First-principles data

With DFT-LDA, we obtain for zinc-blende ZnTe a volume of the unit cell of 223.5 Å³ and a number of formula units Z of 4.
With HSE06 hybrid DFT, we obtain for Tm5Pt2Te2 (Cmcm) a volume of the conventional unit cell of 919.4 Å³ and a number of formula units Z of 4.
Calculations on Mg4ScAg3 (Im-3m) with r2SCAN meta-GGA yield a unit cell volume (Z = 2) of 310.4 Å³ and a volume per atom of 19.40 Å³.
Calculations on MoAl3Cu2 (Imm2) with GGA-PBEsol yield a unit cell volume (12 atoms) of 164.7 Å³.
Calculations on CsInGe2Te6 (P1) with r2SCAN+rVV10 yield a unit-cell volume (10 atoms) of 366.2 Å³.
Calculations on La6As2PS3 (C2/m) with r2SCAN+rVV10 yield a cell volume of 649.2 Å³, a number of formula units Z of 2 and a volume per atom of 27.05 Å³.
With r2SCAN meta-GGA, we obtain for Mg2PtCu (Fm-3m) a unit cell volume (Z = 4) of 245.1 Å³ and a volume per atom of 15.32 Å³.
With PET-OMAD-S (machine-learned potential), we obtain for WTaGe2Si2 (F222) a unit cell volume of 350.3 Å³ and a number of atoms in the cell of 24.